DFT results

r2SCAN gives Cs2CaPbH6 (P4/mmm) a net magnetic moment of 0.00 μB per formula unit. PBE predicts that SrMnSi (P4/nmm) has a net magnetic moment of 0.00 μB per formula unit. r2SCAN0 predicts that Rb3YF6 (P21/c) has a net magnetic moment of 0.00 μB per formula unit. r2SCAN gives Mn2Co3Si (Cmmm) a net magnetic moment of 9.13 μB per formula unit. r2SCAN+U gives Ba2MnTiO6 (R-3m) a net magnetic moment of 0.00 μB per formula unit. r2SCAN+rVV10 gives BaCd2Sb2 (P-3m1) a net magnetic moment of 0.00 μB per formula unit. HSE06 gives Sr3La2Sb4 (P41212) a net magnetic moment of 0.00 μB per formula unit. PBEsol gives TiRuO4 (Pmn21) a net magnetic moment of 0.06 μB per formula unit. B1WC gives Ba2VInAl2S8 (P-42m) (remark: another spin order may be lower) a net magnetic moment of 2.00 μB per formula unit. HSE06 gives GeOF2 (C2/c) a net magnetic moment of 0.00 μB per formula unit. PBEsol predicts that HgBa2CoO4 (P4/mmm) (remark: another spin order may be lower) has a net magnetic moment of 1.93 μB per formula unit. r2SCAN predicts that BaSrBe4P4 (Cmmm) has a net magnetic moment of 0.00 μB per formula unit. PBE gives MnSe2 (manganese diselenide) (Fd-3m) (remark: another spin order may be lower) a net magnetic moment of 2.92 μB per formula unit. optB86b-vdW gives NO2Cl (nitryl chloride) (P-421m) a net magnetic moment of 0.00 μB per formula unit. r2SCAN predicts that HoAgTe2 (P-421m) (remark: other calculations of this phase find no net moment) has a net magnetic moment of 3.99 μB per formula unit. r2SCAN gives β-mercury(II) sulfide a net magnetic moment of 0.00 μB per formula unit.